First-principles data

According to DFT (r2SCAN), the (001) surface of L10 InMg (terminated by a half layer of In, with Mg beneath) has an outward shift δz of outer In atoms with respect to mid-slab of 0.03 angstrom. At the DFT (r2SCAN) level, the (113) surface of monoclinic Al8W3 (C2/m) (W-terminated, with WAl8 beneath) shows an outward shift δz of outer W atoms with respect to mid-slab of -0.54 angstrom. According to DFT (r2SCAN), the (110) surface of Ba2SmNbO6 (Fm-3m) (ending in 2 O over Ba2SmNbO2) has an outward shift δz of outer O atoms with respect to mid-slab of -0.19 angstrom. At the DFT (r2SCAN) level, the (001) surface of orthorhombic LaAlO3 (lanthanum aluminum oxide) (Imma) (terminated by a half layer of O, with O beneath) shows an outward shift δz of outer O atoms with respect to mid-slab of -0.30 angstrom. According to DFT (r2SCAN), the (0001) surface of trigonal Bi2CaO6 (P-31m) (terminated by a half layer of Ca, with 3 O beneath) has an outward shift δz of outer Ca atoms with respect to mid-slab of -0.59 angstrom. At the r2SCAN+U level, the (021) surface of orthorhombic Sc2MnTeO8 (Cmmm) (terminated by a half layer of TeO2, with O beneath) shows an outward shift δz of outer O atoms with respect to mid-slab of 0.44 angstrom and an outward shift δz of outer Te atoms with respect to mid-slab of 0.07 angstrom. At the DFT (r2SCAN) level, the (110) surface of inverse Heusler CoFe2Ge (CoFe2Ge-terminated, with CoFe2Ge beneath) shows an outward shift δz of outer Co atoms with respect to mid-slab of -0.06 angstrom and an outward shift δz of outer Ge atoms with respect to mid-slab of 0.14 angstrom. At the r2SCAN+rVV10 level, the (100) surface of cubic In4AsP3 (P-43m) (terminated by a half layer of AsP, with 2 In beneath) shows an outward shift δz of outer As atoms with respect to mid-slab of 0.11 angstrom and an outward shift δz of outer P atoms with respect to mid-slab of -0.02 angstrom. At the r2SCAN+rVV10 level, the (001) surface of chalcopyrite silver indium ditelluride (terminated by a half layer of Te, with AgIn beneath) shows an outward shift δz of outer Te atoms with respect to mid-slab of 0.01 angstrom. At the DFT (r2SCAN) level, the (001) surface of orthorhombic Ru2NbY2 (Immm) (Y-terminated, with NbRu2 beneath) shows an outward shift δz of outer Y atoms with respect to mid-slab of -0.24 angstrom. According to DFT (r2SCAN), the (211) surface of MgIn2S4 (Fd-3m) (ending in half a plane of In2S4 over S) has an outward shift δz of outer In atoms with respect to mid-slab of -2.00 angstrom. At the DFT (r2SCAN) level, the (001) surface of calcium ferrite-type MgAl2O4 (Pnma) (ending in O over O and Mg) shows an outward shift δz of outer O atoms with respect to mid-slab of -0.18 angstrom. According to r2SCAN+U, the (010) surface of monoclinic Ta2MnZn2O8 (C2/c) (terminated by 2 O, with Zn2MnO2 (out of Zn2MnTa2O2), 2 Ta (out of Zn2MnTa2O2) and 4 O beneath) has an outward shift δz of outer O atoms with respect to mid-slab of -0.04 angstrom. According to r2SCAN+rVV10, the (010) surface of Ba2MgAs2 (Cmc21) (ending in Ba over As) has an outward shift δz of outer Ba atoms with respect to mid-slab of -0.25 angstrom. According to DFT (r2SCAN), the (10-10) surface of hexagonal AlPd2Y (P6_3/mmc) (terminated by a half layer of Al, with YPd2 beneath) has an outward shift δz of outer Al atoms with respect to mid-slab of -0.21 angstrom. According to DFT (r2SCAN), the (110) surface of monoclinic Nb2Mg2O7 (C2/m) (O-terminated, with O and Mg beneath) has an outward shift δz of outer O atoms with respect to mid-slab of -0.03 angstrom. According to DFT (r2SCAN), the (10-10) surface of hexagonal Pt2YB (P6_222) (terminated by a half layer of YB, with 2 Pt beneath) has an outward shift δz of outer Y atoms with respect to mid-slab of -0.24 angstrom and an outward shift δz of outer B atoms with respect to mid-slab of -0.18 angstrom. At the DFT (r2SCAN) level, the (301) surface of Bi12NiO20 (I23) (ending in Bi over Bi and 3 O) shows an outward shift δz of outer Bi atoms with respect to mid-slab of -0.22 angstrom. At the DFT (r2SCAN) level, the (20-1) surface of Mg2ZrO4 (C2/m) (ending in O over Mg) shows an outward shift δz of outer O atoms with respect to mid-slab of -0.06 angstrom. At the DFT (r2SCAN) level, the (001) surface of tetragonal SnAu2Mg3 (P4/mmm) (terminated by a half layer of Sn, with Mg beneath) shows an outward shift δz of outer Sn atoms with respect to mid-slab of -0.32 angstrom. According to DFT (r2SCAN), the (21-34) surface of rhombohedral HfMgN2 (R-3m) (HfMgN2-terminated, with HfMgN2 beneath) has an outward shift δz of outer N atoms with respect to mid-slab of -0.04 angstrom, an outward shift δz of outer Hf atoms with respect to mid-slab of -0.10 angstrom and an outward shift δz of outer Mg atoms with respect to mid-slab of -0.16 angstrom. According to DFT (r2SCAN), the (111) surface of inverse perovskite AlSc3C (terminated by a half layer of C, with Sc3Al beneath) has an outward shift δz of outer C atoms with respect to mid-slab of -0.28 angstrom. According to DFT (r2SCAN), the (10-10) surface of Sr9In3O2 (P-3m1) (ending in half a plane of Sr over Sr) has an outward shift δz of outer Sr atoms with respect to mid-slab of 0.41 angstrom. According to r2SCAN+U, the (010) surface of monoclinic VTaO4 (C2/m) (terminated by a half layer of VTaO4, with VTaO4 beneath) has an outward shift δz of outer V atoms with respect to mid-slab of 0.03 angstrom and an outward shift δz of outer Ta atoms with respect to mid-slab of -0.08 angstrom. According to DFT (r2SCAN), the (001) surface of monoclinic Y2B5 (P2_1/c) (terminated by a half layer of Y, with B, Y, B, B, 2 B, 2 B, B, B, Y, B and 2 Y beneath) has an outward shift δz of outer Y atoms with respect to mid-slab of -0.08 angstrom. At the DFT (r2SCAN) level, the (111) surface of Heusler FeRu2Si (terminated by a half layer of Si, with Ru beneath) shows an outward shift δz of outer Si atoms with respect to mid-slab of -0.28 angstrom. At the DFT (r2SCAN) level, the (110) surface of tetragonal Au4Sc (I4/m) (Au-terminated, with Au and Sc beneath) shows an outward shift δz of outer Au atoms with respect to mid-slab of -0.09 angstrom. At the r2SCAN+rVV10 level, the (110) surface of orthorhombic MnRb2Te2 (Ibam) (Rb-terminated, with Te beneath) shows an outward shift δz of outer Rb atoms with respect to mid-slab of -0.17 angstrom. At the DFT (r2SCAN) level, the (102) surface of CuPN2 (I-42d) (ending in N over Cu2P2N2) shows an outward shift δz of outer N atoms with respect to mid-slab of 0.27 angstrom. At the r2SCAN+U level, the (110) surface of orthorhombic CoCuF4 (Cmmm) (terminated by a half layer of Cu, with F beneath) shows an outward shift δz of outer Cu atoms with respect to mid-slab of -0.88 angstrom. According to DFT (r2SCAN), the (20-1) surface of monoclinic Bi2Ti4O11 (bismuth tetratitanate) (C2/c) (terminated by O (out of BiTiO2), with BiTiO (out of BiTiO2) and O beneath) has an outward shift δz of outer O atoms with respect to mid-slab of 0.05 angstrom. At the DFT (r2SCAN) level, the (010) surface of HfSnO4 (Cmmm) (ending in O over HfSnO2) shows an outward shift δz of outer O atoms with respect to mid-slab of 0.06 angstrom.